formula	functional	remark	density [g cm⁻³]
glassy ZrTiB (atomic ratio Zr:Ti:B = 59:16:25)	r2SCAN	a learned potential made the glass	5.94